DFT results

formula; symmetry; theory; unit cell volume [Å³]; number of atoms in the cell
LiB20N20; P-1, #2; r²SCAN+D4; 356.3; 41